Q: What does r²SCAN+U+rVV10 shifted to the HSE06 gap give for RbFeBr3 in C2/c?
A: The n (λ = 589 nm, E at 32° to a) is 1.88, the refractive index along the b axis at 589 nm is 1.88 and the refractive index at 589 nm at 28° to the c axis is 1.93.

Task: estimate the DFT (PBEsol) result for K4CdBi2 in R-3m.
Answer: electron band mass 0.17 m₀

Q: What does PBE0 give for substitutional indium on the tin site complexed with substitutional gallium on the tin site (In_Sn–Ga_Sn) in rutile SnO2?
A: The binding energy Eb (positive if bound) for (Ga_Sn-In_Sn)^{-1} from Ga_Sn^{0} + In_Sn^{-1} is 0.33 eV and the binding energy Eb (positive if bound) for (Ga_Sn-In_Sn)^{-2} from Ga_Sn^{-1} + In_Sn^{-1} is -0.35 eV.

Q: What does SevenNet-l3i5 (machine-learned potential) give for Sr2TiO3F2 in P4/nmm?
A: The volume per atom is 15 Å3/atom.